DFT results

[rVV10] Ir4SO3Cl4 [P3m1]: unit cell volume = 199.3 Å³, number of formula units Z = 1
[PET-OMat-S (machine-learned potential)] MoRh4 [I4/mmm]: unit cell volume (10 atoms) = 143.6 Å³, volume per atom = 14.36 Å³
[r2SCAN] ScSbO4 [P21/c]: unit cell volume = 141.9 Å³, number of atoms in the cell = 12
[r²SCAN+rVV10] Bi4MgS7 [P-3m1]: unit cell volume = 297.1 Å³, number of atoms in the cell = 12, volume per atom = 24.76 Å³